Simulation summary

tetragonal NbIr$_3$Al$_2$ [No. 123]
functional: r2SCAN meta-GGA
absolute value of eQV_zz/h at the aluminum nucleus: 0.560 MHz
position of the highest-frequency peak in the aluminum NQR spectrum: 0.168 MHz

TiFe3 [Fm-3m]
functional: r2SCAN meta-GGA
unscreened Drude plasma frequency ħω_p: 4.81 eV
position of the lowest plasmon resonance: 9.50 eV
solar absorptivity of the opaque material: 42 %
daylight transmission at 10 nm thickness: 18 %
average interband ε₂ between 800 and 2500 nm: 33

Bi3MgO6 [R-3]
functional: r²SCAN+rVV10
ω$_p$,mid/ω$_p$,max (principal values): 1
planar-surface α$_s$: 81 %
visible light transmittance of a film 10 nm thick: 84 %
localized surface plasmon resonance quality factor −ε$_1$/ε$_2$ at 633 nm: 0.00
reflectivity R(λ = 633 nm): 17 %
variation of reflectance R with polarisation at 633 nm: 4 points

rhombohedral Ag$_6$SnF$_{12}$ [No. 148]
functional: r2SCAN meta-GGA
formation energy: -1.65 eV per atom

orthorhombic Mg$_2$NiO$_4$ [No. 65]
functional: r2SCAN meta-GGA
mean atomic volume: 9.9 A^3/atom

beta-gallium(III) selenide
functional: DFT (PBEsol)
calculated largest E$_g$ near the Fermi energy: 1.083 eV
calculated HOMO-LUMO energy gap ΔE$_{HL}$: 1.083 eV
expt.: band gap 2.04 eV (β, 77 K, indirect, electroabsorption)

trigonal Li$_6$MgPb$_2$ [No. 164]
functional: r2SCAN meta-GGA
Fermi-level DOS projected onto Pb 6s orbitals (per eV per Pb atom): 0.021
Fermi-level DOS projected onto Pb 6p orbitals (per eV per Pb atom): 0.39

trigonal NaCuMnSe$_2$ [No. 156]
functional: r2SCAN meta-GGA
bulk modulus B$_0$: 42 GPa

monoclinic ordered Rb$_{0.5}$Cs$_{0.25}$K$_{0.25}$AgS [No. 12], -1% (100) biaxial strain
functional: HSE06 hybrid DFT
lowest ω$_{opt}$(Γ) (< 0 if imaginary): 43.50 cm-1

cubic ordered Sr$_{0.25}$Ca$_{0.75}$Cl$_2$ [No. 221]
functional: mBEEF
orientationally averaged effective hole mass (harmonic average): 1.240 mₑ

monoclinic MnGeO$_4$ [No. 13]
functional: HSE06 hybrid DFT
calculated E$_g$^dir: 3.03 eV

orthorhombic TcSiO$_4$ [No. 65]
functional: r2SCAN meta-GGA
volumetric mass density: 5.65 g/cm3
decomposition energy ΔE$_d$ (compound minus competing phases): 126 meV/atom
atomisation energy per atom: 5.93 eV per atom

orthorhombic ordered YIn$_{0.5}$Al$_{0.5}$ [No. 38]
functional: r2SCAN meta-GGA
formation energy: -0.54 eV per atom

AgBe2Cl6 [C2/c]
functional: r2SCAN meta-GGA
local magnetic moment on Ag: 0.34 μB

monoclinic CaPdGeO$_5$ [No. 15]
functional: r2SCAN meta-GGA
number of electrons in occupied 2p states per O atom: 5.0
occupied O 2p band centre relative to the VBM: -3.73 eV

SrBiCuS3 [Pnma]
functional: r2SCAN meta-GGA
electron Fröhlich parameter α$_e$: 2.45
E$_b$ (electron polaron): 66 meV
Fröhlich α (holes): 2.65
binding energy of the hole polaron: 72 meV
polaron effective mass m$_p$* (holes): 3.0 mₑ
average LO phonon energy: 26 meV